Computed values

Task: estimate the r2SCAN meta-GGA result for auricupride (Cu3Au).
Answer: cell volume V (Z = 1) 52.08 Å³

Task: estimate the r2SCAN+rVV10 result for C14H8Cl4N2OS (space group P-1).
Answer: cell volume V (Z = 2) 733.2 Å³

Task: estimate the r2SCAN+rVV10 result for Rb3LaBi2Te6 (space group C2/m).
Answer: conventional cell volume 937.4 Å³ and number of atoms in the cell 24

Task: estimate the PET-OMat-S (machine-learned potential) result for MnFeSn4 intermetallic (space group I422, tetragonal).
Answer: volume of the unit cell 233.2 Å³ and number of atoms in the cell 12

Q: What does r2SCAN meta-GGA give for calcium magnesium sulfide (Ca3MgS4) (space group P4/mmm, tetragonal)?
A: The cell volume (8 atoms) is 174.9 Å³.

Q: What does r2SCAN+rVV10 give for Al5P3BiSb (space group R3m)?
A: The volume of the unit cell (hexagonal axes, 30 atoms) is 722.7 Å³.

Task: estimate the r2SCAN meta-GGA result for tin carbide (Sn7C) (space group Cm, monoclinic).
Answer: volume of the unit cell 475.0 Å³ and number of formula units Z 2

Q: What does r2SCAN meta-GGA give for ordered AgBTe0.5SSe0.5 (space group C2, monoclinic)?
A: The unit cell volume is 296.4 Å³ and the number of atoms in the cell is 16.

Q: What does r2SCAN meta-GGA give for Zn8SSe7 (space group P3m1)?
A: The unit cell volume is 357.6 Å³, the number of formula units Z is 1 and the volume per atom is 22.35 Å³.

Task: estimate the HSE06 hybrid DFT result for WAl5 intermetallic (space group P6_322, hexagonal).
Answer: volume of the conventional unit cell 182.0 Å³ and number of formula units Z 2

Q: What does r2SCAN meta-GGA give for cadmium magnesium sulfide (Cd2MgS3) (space group Cc, monoclinic)?
A: The unit cell volume (24 atoms) is 586.2 Å³.

Q: What does r2SCAN+rVV10 give for NiBSb2 (space group P-4m2, tetragonal)?
A: The volume of the conventional unit cell is 1449 Å³ and the number of formula units Z is 20.